We ran r²SCAN+D3(BJ) on Bi5Sb3S12 (Pm) and found that its unit cell volume is 496.3 Å³ and its number of formula units Z is 1.